Within GGA-PBE, zinc-blende indium phosphide (F-43m) is found to have a unit cell volume (Z = 4) of 210.7 Å³ and a volume per atom of 26.33 Å³.
Ba2TiCuN (P4/mmm) was studied in HSEsol, where its unit cell volume (5 atoms) equals 128.2 Å³.